Task: estimate the PET-OMat-S (machine-learned potential) result for tetragonal CdSn4Se5 in I4/mmm.
Answer: unit cell volume (20 atoms) 542.1 Å³

Q: What does r²SCAN give for tetragonal MnCuAl2 in P4/mmm?
A: The unit cell volume (4 atoms) is 53.12 Å³ and the volume per atom is 13.28 Å³.

Task: estimate the r²SCAN result for tetragonal Sr3La2Mn2O9 in I4mm.
Answer: unit cell volume (32 atoms) 452.2 Å³

Task: estimate the r²SCAN result for orthorhombic Be2CdZnTe2Se2 in Pmm2.
Answer: unit cell volume 192.2 Å³, number of formula units Z 1 and volume per atom 24.03 Å³

Q: What does SevenNet-l3i5 (machine-learned potential) give for tetragonal CuTa2O6 in P-42_1m?
A: The unit cell volume (18 atoms) is 210.4 Å³.

Task: estimate the HSE06+D3 result for monoclinic C2H5F6N2Bi in P2_1/c.
Answer: unit cell volume (64 atoms) 764.5 Å³

Task: estimate the r2SCAN+rVV10 result for orthorhombic GeO in Pbcm.
Answer: unit cell volume 118.7 Å³, number of atoms in the cell 8 and volume per atom 14.84 Å³

Task: estimate the HSE06 result for MgTiCu4In2 in P4/mmm.
Answer: unit cell volume (8 atoms) 124.4 Å³